Computed values

We ran PBEsol+DMFT on monoclinic niobium diphosphide (NbP2) in C2/m, #12 (under uniaxial strain of +3.6% in the [010] direction) and found that its Sommerfeld coefficient γ is 0.657 mJ/(mol K²).
We ran r2SCAN meta-GGA on monoclinic Rb2SrCu3F12 in C2/m, #12 and found that its hull distance is 1 meV atom⁻¹, its cohesion energy is 3.92 eV/atom, its DOS at EF is 0.21 per eV per atom, its bare Sommerfeld coefficient is 9.0 mJ/(mol K²) and its theoretical density is 4.19 g/cc.
We ran PBEsol+DMFT on orthorhombic CdSr2RhO5 in Immm, #71 ((001) biaxial strain, ε∥ = -2.25%, ε⊥ = 0) and found that its Sommerfeld coefficient γ is 4.932 mJ/(mol K²).
When ScMgRh4Ga2 in P4/mmm is calculated with r2SCAN meta-GGA, the hull distance is 0.0 meV atom⁻¹, the cohesion energy is 5.04 eV/atom, the DOS at EF is 0.22 per eV per atom, the bare Sommerfeld coefficient is 4.08 mJ/(mol K²) and the theoretical density is 8.99 g/cc.
When monoclinic AlTa3N6 in C2/m, #12 is calculated with a learned potential, harmonic, on a structure that the potential relaxed and DFT didn't, the edge ratio ν_high/ν_low of the lowest-lying vibrational band gap predicted by an ML potential (1 for a gapless spectrum) is 1, the zero-point vibrational energy (ZPVE) from a machine-learning interatomic potential is 78.4 meV atom⁻¹ and the vibrational entropy at 298 K from a machine-learning potential is 175 J/(mol K).
When trigonal Ti4MoCo in P3m1, #156 (double counting: fixed, bands: pbesol, kelvin: 600) is calculated with PBEsol+DMFT at 600 K with a fixed double counting, the proportion of states on the magnetic ions at the poorer edge of the DMFT band gap, defined as 0 if the gap is absent or set by a broad band is 0.00 % and the electronic heat capacity coefficient by DMFT is 29.34 mJ/(mol K²).
When cubic NbV4Mo in F-43m, #216 is calculated with r2SCAN meta-GGA, the hull distance is 31 meV atom⁻¹, the cohesion energy is 5.18 eV/atom, the DOS at EF is 0.32 per eV per atom, the bare Sommerfeld coefficient is 4.44 mJ/(mol K²) and the theoretical density is 7.43 g/cc.
We ran PBEsol+DMFT on tetragonal LaRuSn in P4/nmm, #129 and found that its Sommerfeld coefficient γ is 6.933 mJ/(mol K²).
We ran r2SCAN meta-GGA on NiAgSb2 in P-3m1 and found that its hull distance is 42 meV atom⁻¹, its cohesion energy is 3.26 eV/atom, its DOS at EF is 0.32 per eV per atom, its bare Sommerfeld coefficient is 3.08 mJ/(mol K²), its theoretical density is 8.27 g/cc and its formation energy with SOC is -0.100 eV/atom.
When tetragonal Ru2TaIn in P4/mmm, #123 is calculated with r2SCAN meta-GGA, the hull distance is 16 meV atom⁻¹, the cohesion energy is 6.15 eV/atom, the DOS at EF is 0.27 per eV per atom, the bare Sommerfeld coefficient is 2.52 mJ/(mol K²), the theoretical density is 12.85 g/cc and the formation energy with SOC is -0.421 eV/atom.
When orthorhombic Ga5As3Te3 in Pmm2, #25 is calculated with r2SCAN+rVV10, the hull distance is 17 meV atom⁻¹, the cohesion energy is 3.29 eV/atom, the DOS at EF is 0.008 per eV per atom, the bare Sommerfeld coefficient is 0.20 mJ/(mol K²), the theoretical density is 5.53 g/cc and the formation energy with SOC is -0.394 eV/atom.
We ran r2SCAN meta-GGA on tetragonal Cu2AgAu3 in P4/mmm, #123 and found that its hull distance is 0.0 meV atom⁻¹, its cohesion energy is 3.55 eV/atom, its DOS at EF is 0.27 per eV per atom, its bare Sommerfeld coefficient is 3.78 mJ/(mol K²), its theoretical density is 14.77 g/cc and its formation energy with SOC is -0.072 eV/atom.
We ran PBEsol+DMFT on monoclinic Nb2V2S5Te3 in Pm, #6 and found that its Sommerfeld coefficient γ is 51.18 mJ/(mol K²).
We ran PBEsol+DMFT on tetragonal Ba2RuRhGe2 in P-4m2, #115 (under uniaxial strain of -1% in the [100] direction) and found that its Sommerfeld coefficient γ is 8.730 mJ/(mol K²).
We ran r2SCAN, harmonic on Cs2RbH3 in P-3m1 (element: H) and found that its r2SCAN ratio of the top to the bottom of the first phonon gap (1 if gapless) is 5.14, its DFT-r2SCAN zero point energy is 53.8 meV atom⁻¹, its vibrational entropy S_vib at 298 K (r2SCAN) is 210.0 J/(mol K), its average H-projected phonon frequency (r2SCAN) is 529 cm-1, its r²SCAN average force constant of hydrogen is 17 N/m and its square root of the one-axis MSD of hydrogen atoms at 0 K calculated with the r²SCAN functional is 0.1821 Å.
We ran r2SCAN meta-GGA on wurtzite cadmium(II) oxide (CdO) in P6_3mc, #186 and found that its vibrational entropy at 50 K is 9.6 J/(mol K), its vibrational entropy at 100 K is 22.2 J/(mol K), its vibrational entropy at 200 K is 43.0 J/(mol K), its vibrational entropy at 298 K is 58.8 J/(mol K), its vibrational entropy at 600 K is 90.8 J/(mol K) and its vibrational entropy at 1000 K is 115.6 J/(mol K). Experimentally, CdO (cubic, Fm-3m) has a standard entropy of 55 J/(mol K).